Calculated properties

At the r²SCAN+U level, LiCoO2 (Fd-3m) shows a net magnetic moment of 0.00 μB/formula unit.

At the DFT-r2SCAN level, PtGeIr2S4 (Cc, no. 9) shows a net magnetic moment of 0.00 μB/formula unit.

At the r²SCAN+rVV10 level, Mg2HfC2 (P-3m1) shows a net magnetic moment of 0.00 μB/formula unit.

At the PBEsol+SOC level, Cu2USi2 (P4/nmm, no. 129) (remark: another spin order may be lower) shows a net magnetic moment of 1.80 μB/formula unit.

According to r²SCAN+rVV10, Hg2AsF6 (I4/mmm, no. 139) has a net magnetic moment of 0.00 μB/formula unit.

At the LDA+U level, NiClBr (R3m, no. 160) (remark: other calculations of this phase find no net moment) shows a net magnetic moment of 2.00 μB/formula unit.

At the DFT-r2SCAN level, Co7La3B2 (C2/m, no. 12) shows a net magnetic moment of 3.47 μB/formula unit.

According to optPBE-vdW, CdFe3 (Pm-3n, no. 223) (remark: another spin order may be lower) has a net magnetic moment of 7.28 μB/formula unit.

At the DFT-r2SCAN level, ZrFe3 (P63/mmc) shows a net magnetic moment of 6.0 μB/formula unit.

According to DFT-r2SCAN, SnK2TeO6 (R3, no. 146) has a net magnetic moment of 0.00 μB/formula unit.

According to DFT-r2SCAN, Re3TaB2 (Fmm2, no. 42) has a net magnetic moment of 0.00 μB/formula unit.

According to HSE06+D3(BJ), VTaSnS6 (P312, no. 149) (remark: another spin order may be lower) has a net magnetic moment of 1.94 μB/formula unit.

At the DFT-r2SCAN level, Wadsley–Roth VNb9O25 shows a net magnetic moment of 0.00 μB/formula unit.

According to r²SCAN+U, Pu2ScLiO8 (Cmmm, no. 65) has a net magnetic moment of 0.00 μB/formula unit.

According to vdW-DF-C09, C12H20CoN2O12 (C2/m, no. 12) (remark: another spin order may be lower) has a net magnetic moment of 3.00 μB/formula unit.

At the DFT-r2SCAN level, IrFe3 (P4/mmm, no. 123) shows a net magnetic moment of 9.59 μB/formula unit.

According to DFT-r2SCAN, SnCd6O8 (Fm-3m, no. 225) has a net magnetic moment of 0.00 μB/formula unit.

At the DFT-r2SCAN level, WInN3 (C2/c, no. 15) shows a net magnetic moment of 0.00 μB/formula unit.

According to r²SCAN+U, Ge2MoO6 (C2/c, no. 15) has a net magnetic moment of 2.00 μB/formula unit.

According to r²SCAN+rVV10, WSnO3 (Cmcm, no. 63) has a net magnetic moment of 0.00 μB/formula unit.

According to DFT-r2SCAN, Ni5SrGe2Si (Cmcm, no. 63) has a net magnetic moment of 0.00 μB/formula unit.

According to BEEF-vdW, Ni3Pt4Os (I4/mmm, no. 139) (remark: another spin order may be lower) has a net magnetic moment of 2.63 μB/formula unit.

At the DFT-r2SCAN level, Co5Zr2B4 (Fmmm, no. 69) shows a net magnetic moment of 0.00 μB/formula unit.

According to DFT-r2SCAN, Cu2PrP2 (P4/nmm, no. 129) (remark: another spin order may be lower) has a net magnetic moment of 2.22 μB/formula unit.

At the r²SCAN+rVV10 level, LuTlO2 (P-3m1, no. 164) shows a net magnetic moment of 0.00 μB/formula unit.

At the r²SCAN+rVV10 level, Ru4Ag3Te9Br (P2_1, no. 4) shows a net magnetic moment of 0.00 μB/formula unit.

At the r²SCAN+D3 level, HgK4P2 (R-3m, no. 166) shows a net magnetic moment of 0.00 μB/formula unit.

According to DFT-PBEsol, Au3Ir4Fe2 (C2/m, no. 12) (remark: another spin order may be lower) has a net magnetic moment of 6.53 μB/formula unit.

According to optB86b-vdW, FeNi3 (I4/mmm, no. 139) has a net magnetic moment of 4.46 μB/formula unit.

According to DFT-r2SCAN, AlDy2Ge (Amm2, no. 38) (remark: 4f moments left out) has a net magnetic moment of 0.00 μB/formula unit.

According to r²SCAN+U, nickel aluminate (Pnma, no. 62) has a net magnetic moment of 0.00 μB/formula unit.

According to r²SCAN+U, W8ScLu7O32 (C2, no. 5) (remark: the magnetic order is undecided) has a net magnetic moment of 0.00 μB/formula unit.